First-principles data

1. AcClO (space group P4/nmm, No. 129): MACE-MPA-0 (machine-learned potential) unit cell volume 131.1 Å³, number of atoms in the cell 6
2. BiGaSSe3 (space group P1, No. 1): DFT (PBEsol) cell volume 178.0 Å³, number of formula units Z 1, volume per atom 29.67 Å³